{"compound": "Ba2HIO6", "space_group": "Cm", "method": "r2SCAN", "magnetic moment per formula unit [μB]": 0.00}